Calculated properties

According to r²SCAN, PrIr3B2 [P6/mmm, No. 191] has a unit cell volume of 82.74 Å³ and a number of formula units Z of 1.

At the r²SCAN level, GaAlPSb [P2/m, No. 10] shows a conventional cell volume of 200.4 Å³, a number of formula units Z of 2 and a volume per atom of 25.05 Å³.

According to r²SCAN, La2CuPtAu2Ge4 [C222] has a cell volume (Z = 2) of 397.7 Å³.

According to r²SCAN+rVV10, Cs2CuHg2O4 [P2/m, No. 10] has a unit cell volume (Z = 2) of 380.7 Å³ and a volume per atom of 21.15 Å³.

According to r²SCAN+D4, LiNb3O6 [Immm, No. 71] has a volume of the unit cell (Z = 4) of 463.6 Å³.

According to LDA, WMo [R-3m, No. 166] has a cell volume V (hexagonal axes) of 94.06 Å³ and a number of formula units Z of 3.

At the GGA-PBEsol level, Cr [P63/mmc, No. 194] shows a volume of the unit cell of 45.78 Å³ and a number of atoms in the cell of 4.

According to MACE-MPA-0 (machine-learned potential), Fe2P2O7 [C2/m, No. 12] (remark: doubtful: it relaxed to a cell whose proportions differ from the given one's by over 8%) has a cell volume of 253.5 Å³ and a number of formula units Z of 2.

According to r²SCAN+rVV10, Al2HfSe5 [P21/m, No. 11] has a unit cell volume of 2093 Å³, a number of atoms in the cell of 80 and a volume per atom of 26.16 Å³.

At the r²SCAN+rVV10 level, sulvanite Cu3NbTe4 [P-43m] shows a volume of the conventional unit cell of 206.0 Å³, a number of formula units Z of 1 and a volume per atom of 25.75 Å³.

At the r²SCAN level, HfZr2Ni [Cmcm, No. 63] shows a volume of the unit cell of 314.1 Å³ and a number of formula units Z of 4.

At the rVV10 level, zinc-blende AlAs [F-43m] shows a volume of the conventional unit cell (8 atoms) of 191.3 Å³.

According to r²SCAN+rVV10, ThHTeI [R3m, No. 160] has a unit cell volume (hexagonal axes) of 340.3 Å³, a number of atoms in the cell of 12 and a volume per atom of 28.36 Å³.

According to GGA-PBE, WTiO4 [P21/c, No. 14] has a volume of the conventional unit cell (12 atoms) of 133.8 Å³.

According to r²SCAN, Zr2NbIr [Ama2] has a volume of the unit cell (Z = 4) of 300.1 Å³.

According to r²SCAN+rVV10, BiGeVO6 [P312, No. 149] has a unit cell volume (9 atoms) of 105.8 Å³ and a volume per atom of 11.75 Å³.

At the GGA-PBEsol level, BaSrRu2O6 [Imm2, No. 44] shows a volume of the conventional unit cell (20 atoms) of 246.1 Å³.

At the vdW-DF-cx level, TaNbC [P31m, No. 157] shows a conventional cell volume (Z = 3) of 123.8 Å³.

According to PET-OMAD-S (machine-learned potential), Hf3ScBi2As2 [P3m1, No. 156] has a unit cell volume (Z = 1) of 176.3 Å³.

According to r²SCAN, Na3AlF6 [P21/c] has a unit cell volume (Z = 2) of 230.6 Å³.

At the AM05 level, A15 Cr3Ge shows a conventional cell volume of 92.34 Å³ and a number of atoms in the cell of 8.

At the PBE0 level, rock-salt ThC [Fm-3m, No. 225] shows a unit-cell volume of 154.0 Å³ and a number of formula units Z of 4.

At the LDA level, ZrRhPtIn [I-4m2, No. 119] shows a cell volume V of 132.8 Å³ and a number of atoms in the cell of 8.

According to GGA-PBEsol, willemite-II Si3N4 [I-43d] has a volume of the unit cell (28 atoms) of 269.2 Å³ and a volume per atom of 9.615 Å³.